DFT results

| formula | symmetry | case | method | result |
|---|---|---|---|---|
| tetragonal B2NP | P-4m2 | (110) in-plane biaxial strain of +2.4%, no out-of-plane cell relaxation | GFN1-xTB (tight binding) | strain energy 17.50 meV/atom; average in-plane stress (σxx + σyy)/2 (tensile > 0) 12.66 GPa |
| Cr6PdPtN2 | Fm-3m | +6.75% shear strain between [001] and [110] | SevenNet-l3i5 (machine-learned potential) | strain energy 9.053 meV/atom; tangential stress 3.789 GPa |